{"compound": "Zn3Cu6Si", "space_group": "P21/m, No. 11", "method": "DFT (r2SCAN)", "V/N [Å³/atom]": 12}
{"compound": "NbBiKRbO6", "space_group": "Pc, No. 7", "method": "DFT (r2SCAN)", "V/N [Å³/atom]": 14}
{"compound": "Al3CoY10", "space_group": "P63/mmc, No. 194", "method": "DFT (r2SCAN)", "V/N [Å³/atom]": 27}
{"compound": "PdIrNi2", "space_group": "Pmmm, No. 47", "method": "DFT (r2SCAN)", "V/N [Å³/atom]": 13}
{"compound": "L12 Ru3Nb", "system": "(111)-plane biaxial strain: -2.4%", "method": "DFT (r2SCAN)", "V/N [Å³/atom]": 14}
{"compound": "Fe4Ni15Ru", "space_group": "P4/mmm", "method": "DFT (r2SCAN)", "V/N [Å³/atom]": 11}
{"compound": "K16Si8TeSe7S16", "space_group": "Cm", "method": "r2SCAN+rVV10", "V/N [Å³/atom]": 28}
{"compound": "YFeGa", "space_group": "P4/nmm", "system": "+2% biaxial strain in the (110) plane", "method": "rMS-RPBEl", "V/N [Å³/atom]": 20}